First-principles data

YPd5Au2 (Pbam) by r2SCAN meta-GGA → volume 16.7 Å³ per atom
YbBi$_{2}$O$_{4}$Br (No. 123), at 600 K by r2SCAN meta-GGA → median free path (heat carriers) 13 nm, median speed (heat carriers) 2.1 km/s, median lifetime (heat carriers) 6.4 ps
alpha-quartz silicon dioxide, (Hf$_\text{Si}$ + Mg$_\text{Si}$) complex by HSE06 hybrid DFT (remark: the host may rearrange around Hf_Si–Mg_Si(0); the host may rearrange around Mg_Si(0)) → binding energy (positive if they attract) (Hf_Si(0) + Mg_Si(0) → Hf_Si–Mg_Si(0)) 1.98 eV
Au2Cu3InSn6 (R-3), neutral Au-on-Cu antisite (next to 1 Au, 1 In and 6 Sn), 24-atom cell by HSE06 hybrid DFT → density of states within about 0.4 eV of the Fermi level 0.327 states/eV per atom
BaAuIn$_{2}$Ge (No. 107), (100) slab, 4.7 Å film by PET-OMAD-S (machine-learned potential) → surface energy 0.67 J/m²
SrCu$_{2}$O$_{3}$ (No. 65) by r2SCAN meta-GGA → elastic constant (C44) 18.4 GPa, elastic constant (C55) 33.0 GPa, elastic constant (C66) 105 GPa
LiBaBS$_{3}$ (No. 14), p-type conduction by r2SCAN+SOC → Seebeck coefficient at 600 K (doping 1e+18 per cm³) 641 μV/K, Seebeck coefficient at 600 K (doping 1e+19 per cm³) 443 μV/K, Seebeck coefficient at 600 K (doping 1e+20 per cm³) 249 μV/K, Seebeck coefficient at 600 K (doping 1e+21 per cm³) 83 μV/K
Ge$_{2}$Nb$_{2}$O$_{7}$ (No. 4) by r2SCAN meta-GGA → density 4.88 g/cm³